{"formula": "AuRbF6", "sg": "R-3", "xc": "r2SCAN shifted to the HSE06 gap", "direct optical absorption onset E_onset at 1 μm⁻¹ [eV]": 4.61, "theoretical onset energy in excess of the band gap Eg [eV]": 0.09, "direct optical absorption onset E_onset at 10 μm⁻¹ [eV]": 5.82, "589 nm absorption coefficient due to k-conserving transitions [per μm]": 0.00, "ideal PCE at 0.5 μm absorber thickness (direct transitions only) [%]": 0.0}
{"formula": "AgSbSe2", "sg": "Cm", "xc": "r2SCAN+rVV10", "volume [A^3/atom]": 24.4}
{"formula": "Au7Y3Si4", "sg": "C2/m", "xc": "DFT-r2SCAN", "reflectivity at 450 nm [%]": 52, "reflectivity at 550 nm [%]": 54, "reflectivity at 633 nm [%]": 54, "reflectivity at 650 nm [%]": 54}
{"formula": "ordered Hf0.5Ti0.5S3", "sg": "Pm", "case": "temperature: 300", "xc": "r2SCAN+rVV10", "lattice thermal conductivity κL in the c direction at room temperature from the phonon BTE with the r2SCAN functional [W/m·K]": 1.39}